Calculated properties

According to r²SCAN+rVV10, BiSb3Te6 in Cm, no. 8 has an isochoric heat capacity (50 K) of 153 J/(mol K), an isochoric heat capacity (100 K) of 217 J/(mol K), an isochoric heat capacity (200 K) of 240 J/(mol K), an isochoric heat capacity (298 K) of 245 J/(mol K), an isochoric heat capacity (600 K) of 248 J/(mol K) and an isochoric heat capacity (1000 K) of 249 J/(mol K). At the r²SCAN level, SnAs2O4 in P21/c, no. 14 shows an isochoric heat capacity (50 K) of 37.1 J/(mol K), an isochoric heat capacity (100 K) of 72.8 J/(mol K), an isochoric heat capacity (200 K) of 114.8 J/(mol K), an isochoric heat capacity (298 K) of 137.9 J/(mol K), an isochoric heat capacity (600 K) of 163.1 J/(mol K) and an isochoric heat capacity (1000 K) of 170.1 J/(mol K). According to r²SCAN, BaCdPF in P4/nmm, no. 129 has an isochoric heat capacity (50 K) of 34.0 J/(mol K), an isochoric heat capacity (100 K) of 65.2 J/(mol K), an isochoric heat capacity (200 K) of 88.0 J/(mol K), an isochoric heat capacity (298 K) of 94.0 J/(mol K), an isochoric heat capacity (600 K) of 98.4 J/(mol K) and an isochoric heat capacity (1000 K) of 99.2 J/(mol K). According to r²SCAN, Tm2Ni2Al in Immm, no. 71 has an isochoric heat capacity (50 K) of 44.5 J/(mol K), an isochoric heat capacity (100 K) of 86.0 J/(mol K), an isochoric heat capacity (200 K) of 111.5 J/(mol K), an isochoric heat capacity (298 K) of 118.5 J/(mol K), an isochoric heat capacity (600 K) of 123.0 J/(mol K) and an isochoric heat capacity (1000 K) of 124.0 J/(mol K). At the r²SCAN level, Sr6SnO8 in Fm-3m, no. 225 shows an isochoric heat capacity (50 K) of 63 J/(mol K), an isochoric heat capacity (100 K) of 162 J/(mol K), an isochoric heat capacity (200 K) of 279 J/(mol K), an isochoric heat capacity (298 K) of 324 J/(mol K), an isochoric heat capacity (600 K) of 360 J/(mol K) and an isochoric heat capacity (1000 K) of 369 J/(mol K). According to r²SCAN+U, Cs2MnF6 in Fm-3m, no. 225 has an isochoric heat capacity (50 K) of 72.9 J/(mol K), an isochoric heat capacity (100 K) of 115.2 J/(mol K), an isochoric heat capacity (200 K) of 165.6 J/(mol K), an isochoric heat capacity (298 K) of 189.9 J/(mol K), an isochoric heat capacity (600 K) of 214.2 J/(mol K) and an isochoric heat capacity (1000 K) of 220.5 J/(mol K). According to r²SCAN, YRhTe in F-43m has an isochoric heat capacity (50 K) of 26.4 J/(mol K), an isochoric heat capacity (100 K) of 54.6 J/(mol K), an isochoric heat capacity (200 K) of 68.7 J/(mol K), an isochoric heat capacity (298 K) of 72.0 J/(mol K), an isochoric heat capacity (600 K) of 74.1 J/(mol K) and an isochoric heat capacity (1000 K) of 74.7 J/(mol K). According to r²SCAN, ScZr2 in Cmcm, no. 63 has an isochoric heat capacity (50 K) of 23.4 J/(mol K), an isochoric heat capacity (100 K) of 52.2 J/(mol K), an isochoric heat capacity (200 K) of 67.8 J/(mol K), an isochoric heat capacity (298 K) of 71.7 J/(mol K), an isochoric heat capacity (600 K) of 74.1 J/(mol K) and an isochoric heat capacity (1000 K) of 74.4 J/(mol K). According to r²SCAN, K2B2S7 in C2/c, no. 15 has an isochoric heat capacity (50 K) of 63 J/(mol K), an isochoric heat capacity (100 K) of 122 J/(mol K), an isochoric heat capacity (200 K) of 187 J/(mol K), an isochoric heat capacity (298 K) of 221 J/(mol K), an isochoric heat capacity (600 K) of 257 J/(mol K) and an isochoric heat capacity (1000 K) of 268 J/(mol K). According to r²SCAN+rVV10, BaSrMnS3 in Pnma has an isochoric heat capacity (50 K) of 45.0 J/(mol K), an isochoric heat capacity (100 K) of 94.2 J/(mol K), an isochoric heat capacity (200 K) of 130.2 J/(mol K), an isochoric heat capacity (298 K) of 140.4 J/(mol K), an isochoric heat capacity (600 K) of 147.0 J/(mol K) and an isochoric heat capacity (1000 K) of 148.8 J/(mol K). According to r²SCAN, Sr2CuTe2F2 in P-4m2, no. 115 has an isochoric heat capacity (50 K) of 63.0 J/(mol K), an isochoric heat capacity (100 K) of 118.3 J/(mol K), an isochoric heat capacity (200 K) of 155.4 J/(mol K), an isochoric heat capacity (298 K) of 165.2 J/(mol K), an isochoric heat capacity (600 K) of 172.2 J/(mol K) and an isochoric heat capacity (1000 K) of 173.6 J/(mol K). At the r²SCAN+U level, AgCuFe2O4 in P-6m2, no. 187 shows an isochoric heat capacity (50 K) of 33.6 J/(mol K), an isochoric heat capacity (100 K) of 72.8 J/(mol K), an isochoric heat capacity (200 K) of 130.4 J/(mol K), an isochoric heat capacity (298 K) of 160.0 J/(mol K), an isochoric heat capacity (600 K) of 188.0 J/(mol K) and an isochoric heat capacity (1000 K) of 195.2 J/(mol K). According to r²SCAN+rVV10, Sr2Ca2Sb2O in I4/mmm has an isochoric heat capacity (50 K) of 60.9 J/(mol K), an isochoric heat capacity (100 K) of 117.6 J/(mol K), an isochoric heat capacity (200 K) of 154.0 J/(mol K), an isochoric heat capacity (298 K) of 164.5 J/(mol K), an isochoric heat capacity (600 K) of 172.2 J/(mol K) and an isochoric heat capacity (1000 K) of 173.6 J/(mol K). According to r²SCAN+rVV10, Ag2Ga2TeSe3 in C2, no. 5 has an isochoric heat capacity (50 K) of 85.6 J/(mol K), an isochoric heat capacity (100 K) of 144.0 J/(mol K), an isochoric heat capacity (200 K) of 181.6 J/(mol K), an isochoric heat capacity (298 K) of 191.2 J/(mol K), an isochoric heat capacity (600 K) of 197.6 J/(mol K) and an isochoric heat capacity (1000 K) of 198.4 J/(mol K). At the r²SCAN+U level, Cu2CoF6 in Cc, no. 9 shows an isochoric heat capacity (50 K) of 41.4 J/(mol K), an isochoric heat capacity (100 K) of 97.2 J/(mol K), an isochoric heat capacity (200 K) of 162.9 J/(mol K), an isochoric heat capacity (298 K) of 190.8 J/(mol K), an isochoric heat capacity (600 K) of 215.1 J/(mol K) and an isochoric heat capacity (1000 K) of 220.5 J/(mol K). At the r²SCAN level, La3Pd4Zn4 in Immm, no. 71 shows an isochoric heat capacity (50 K) of 138 J/(mol K), an isochoric heat capacity (100 K) of 221 J/(mol K), an isochoric heat capacity (200 K) of 260 J/(mol K), an isochoric heat capacity (298 K) of 267 J/(mol K), an isochoric heat capacity (600 K) of 273 J/(mol K) and an isochoric heat capacity (1000 K) of 274 J/(mol K). According to r²SCAN, Ba2Ru7O18 in P-1, no. 2 has an isochoric heat capacity (50 K) of 70 J/(mol K), an isochoric heat capacity (100 K) of 192 J/(mol K), an isochoric heat capacity (200 K) of 397 J/(mol K), an isochoric heat capacity (298 K) of 510 J/(mol K), an isochoric heat capacity (600 K) of 624 J/(mol K) and an isochoric heat capacity (1000 K) of 653 J/(mol K). According to r²SCAN, La4Ge3S12 in R3c has an isochoric heat capacity (50 K) of 131 J/(mol K), an isochoric heat capacity (100 K) of 266 J/(mol K), an isochoric heat capacity (200 K) of 390 J/(mol K), an isochoric heat capacity (298 K) of 429 J/(mol K), an isochoric heat capacity (600 K) of 462 J/(mol K) and an isochoric heat capacity (1000 K) of 469 J/(mol K). At the r²SCAN level, ordered Ge0.75Si0.25 in P-4m2, no. 115 shows an isochoric heat capacity (50 K) of 5.3 J/(mol K), an isochoric heat capacity (100 K) of 12.2 J/(mol K), an isochoric heat capacity (200 K) of 19.6 J/(mol K), an isochoric heat capacity (298 K) of 22.2 J/(mol K), an isochoric heat capacity (600 K) of 24.2 J/(mol K) and an isochoric heat capacity (1000 K) of 24.7 J/(mol K). At the r²SCAN level, LaRu2Al2B in P4/mmm, no. 123 shows an isochoric heat capacity (50 K) of 26.4 J/(mol K), an isochoric heat capacity (100 K) of 66.6 J/(mol K), an isochoric heat capacity (200 K) of 110.4 J/(mol K), an isochoric heat capacity (298 K) of 127.8 J/(mol K), an isochoric heat capacity (600 K) of 143.4 J/(mol K) and an isochoric heat capacity (1000 K) of 147.6 J/(mol K). In the lab, Ag3Ge5P6 (I-43m) shows a heat capacity of 610.4 J/(mol K) for Ag6Ge10P12 (300 K, smoothed by polynomial fit to measured data, heat flow calorimetry). At the r²SCAN level, Ag3Ge5P6 in I-43m shows an isochoric heat capacity (50 K) of 97 J/(mol K), an isochoric heat capacity (100 K) of 186 J/(mol K), an isochoric heat capacity (200 K) of 280 J/(mol K), an isochoric heat capacity (298 K) of 314 J/(mol K), an isochoric heat capacity (600 K) of 340 J/(mol K) and an isochoric heat capacity (1000 K) of 346 J/(mol K). According to r²SCAN, Mn2GaCr3Se8 in R-3m, no. 166 has an isochoric heat capacity (50 K) of 94 J/(mol K), an isochoric heat capacity (100 K) of 218 J/(mol K), an isochoric heat capacity (200 K) of 305 J/(mol K), an isochoric heat capacity (298 K) of 328 J/(mol K), an isochoric heat capacity (600 K) of 344 J/(mol K) and an isochoric heat capacity (1000 K) of 347 J/(mol K). According to r²SCAN, ZrGeO4 in I41/amd, no. 141 has an isochoric heat capacity (50 K) of 10.8 J/(mol K), an isochoric heat capacity (100 K) of 42.6 J/(mol K), an isochoric heat capacity (200 K) of 85.8 J/(mol K), an isochoric heat capacity (298 K) of 108.6 J/(mol K), an isochoric heat capacity (600 K) of 135.6 J/(mol K) and an isochoric heat capacity (1000 K) of 144.0 J/(mol K). At the r²SCAN level, LaCuO3 in Pbcm, no. 57 shows an isochoric heat capacity (50 K) of 16.0 J/(mol K), an isochoric heat capacity (100 K) of 43.0 J/(mol K), an isochoric heat capacity (200 K) of 80.0 J/(mol K), an isochoric heat capacity (298 K) of 98.5 J/(mol K), an isochoric heat capacity (600 K) of 117.0 J/(mol K) and an isochoric heat capacity (1000 K) of 122.0 J/(mol K).